Simulation summary

Formula; Symmetry; System; Functional; Theoretical band gap [eV]
WRu8; #139; +4.5% shear strain between [001] and [110]; HSE12s; 0.00
LaScPS; #160; on the lattice of LaYPS; HSE06 hybrid DFT; 0.00
YScGaN3; #156; +1.5% uniaxial strain along [1-100], other dimensions held; ωB97X; 6.41
ScTe2; #164; -; rVV10; 0.00